First-principles data

| Compound | Space group | Theory | S_vib at 50 K [J/(mol K)] | S_vib at 100 K [J/(mol K)] | S_vib at 200 K [J/(mol K)] | S_vib at 298 K [J/(mol K)] | S_vib at 600 K [J/(mol K)] | S_vib at 1000 K [J/(mol K)] | experiment |
|---|---|---|---|---|---|---|---|---|---|
| TmCuB5O10 | Ibam | DFT-r2SCAN | 12 | 53 | 144 | 226 | 432 | 620 | - |
| LaMg2Ni9 | R-3m, rhombohedral | DFT-r2SCAN | 25 | 106 | 258 | 365 | 566 | 718 | - |
| TaMnFeGe | F-43m, cubic | DFT-r2SCAN | 4.4 | 24.8 | 70.4 | 104.8 | 170.8 | 220.8 | - |
| wurtz-stannite Li2CdGeO4 | - | DFT-r2SCAN | 12.0 | 37.6 | 94.4 | 147.2 | 264.0 | 360.8 | - |
| Gd3NbO7 | P-1, triclinic | DFT-r2SCAN | 21 | 69 | 167 | 248 | 417 | 552 | - |
| SrAlSiH | P3m1, trigonal | DFT-r2SCAN | 7.6 | 27.2 | 62.4 | 89.2 | 145.6 | 192.8 | - |
| Ba2ScInS5 | Cmc2_1, orthorhombic | r²SCAN+rVV10 | 36.0 | 105.3 | 220.5 | 300.6 | 450.9 | 564.3 | - |
| Na2UO4 | Pbam | DFT-r2SCAN | 12.6 | 44.8 | 112.0 | 165.2 | 274.4 | 360.5 | standard entropy = 166 J/(mol K) (α, 298.15 K, low-temperature calorimetry) |
| LiB6C | Amm2, orthorhombic | DFT-r2SCAN | 0.0 | 3.2 | 21.6 | 49.6 | 136.8 | 224.0 | - |
| RbMnSb | P4/nmm, tetragonal | r²SCAN+rVV10 | 22.2 | 56.7 | 102.6 | 131.1 | 182.7 | 220.8 | - |
| LiScGeO4 | Pnma, orthorhombic | DFT-r2SCAN | 5.6 | 26.6 | 77.7 | 123.9 | 226.8 | 311.5 | - |
| Sr3Sb2O | Cmcm | r²SCAN+rVV10 | 42.6 | 103.8 | 187.8 | 243.0 | 344.4 | 420.0 | - |
| Mg2CdS3 | Fdd2, orthorhombic | DFT-r2SCAN | 19.8 | 55.2 | 121.8 | 172.8 | 270.6 | 345.6 | - |
| BaAl2Si2O8 | P21/c | DFT-r2SCAN | 17 | 57 | 140 | 214 | 387 | 538 | BaAl2Si2O8 (phase not stated): standard entropy = 236.8 J/(mol K) (298 K) |
| Sr2LaSbO6 | P2_1/c, monoclinic | DFT-r2SCAN | 21 | 71 | 167 | 243 | 399 | 522 | - |
| Ba5PtSe4 | I4/mmm, tetragonal | r²SCAN+rVV10 | 89 | 215 | 374 | 471 | 644 | 771 | - |
| β-dipotassium ditelluride (K2Te2) | - | r²SCAN+rVV10 | 44.4 | 95.2 | 158.4 | 197.2 | 266.0 | 316.8 | - |
| magnesium hexafluoroarsenate (Mg(AsF6)2) | P-1, triclinic | r²SCAN+rVV10 | 28 | 87 | 206 | 308 | 531 | 712 | - |
| BaMn2(P2O7)2 | P-1 | r²SCAN+U | 25 | 88 | 225 | 344 | 622 | 865 | - |
| Sr2SiSe4 | Ama2, orthorhombic | r²SCAN+rVV10 | 42.7 | 109.2 | 203.7 | 266.7 | 384.3 | 472.5 | - |
| lead diselenite (PbSe2O5) | P2_1/c, monoclinic | DFT-r2SCAN | 36.0 | 84.8 | 163.2 | 222.4 | 343.2 | 440.8 | - |
| VCr2Ga | Ama2 | DFT-r2SCAN | 5.2 | 28.4 | 77.2 | 112.4 | 179.2 | 229.6 | - |
| rhodium(III) phosphate (RhPO4) | Imma, orthorhombic | DFT-r2SCAN | 3.6 | 16.2 | 50.4 | 83.4 | 162.6 | 231.6 | - |
| double perovskite Ca2GaTaO6 | - | DFT-r2SCAN | 9 | 42 | 123 | 194 | 345 | 467 | - |
| Nb2S9 | P-1 | r²SCAN+rVV10 | 31 | 87 | 198 | 286 | 463 | 600 | - |
| Na3BN2 | P2_1/c, monoclinic | DFT-r2SCAN | 6.6 | 33.0 | 88.8 | 132.0 | 220.2 | 291.6 | - |
| Rb2NaFeF6 | Fm-3m | r²SCAN+U | 30 | 97 | 212 | 296 | 459 | 584 | - |
| CsCl-type HfCo | - | DFT-r2SCAN | 6.0 | 23.0 | 51.0 | 69.6 | 103.6 | 128.8 | - |
| La4SiO8 | Pnma, orthorhombic | DFT-r2SCAN | 23 | 82 | 198 | 292 | 490 | 649 | - |
| nickel(II) pyrovanadate (Ni2V2O7) | P2_1/c, monoclinic | r²SCAN+U | 8 | 40 | 121 | 192 | 351 | 483 | - |
| dibarium silicide (Ba2Si) | Pnma, orthorhombic | DFT-r2SCAN | 31.2 | 67.2 | 113.4 | 142.2 | 193.8 | 231.6 | - |
| BaBPO5 | P3221 | DFT-r2SCAN | 12.0 | 38.4 | 88.8 | 131.2 | 234.4 | 325.6 | - |